Computed values

compound, space group, system, theory, result
3R beta-CuSCN, R3m, interstitial Cu, r²SCAN with HSE06 band edges, number of unpaired electrons in the +1 charge state 0.00; number of unpaired electrons in the -1 charge state 0.00; number of unpaired electrons in the -2 charge state 1; number of unpaired electrons in the -3 charge state 0.00
Cd2ZnS3, "Imm2, no. 44", S(Cd), r²SCAN with HSE06 band edges, number of unpaired electrons in the +2 charge state 0.00; number of unpaired electrons in the +1 charge state 1; number of unpaired electrons in the 0 charge state 0.00; number of unpaired electrons in the -2 charge state 0.00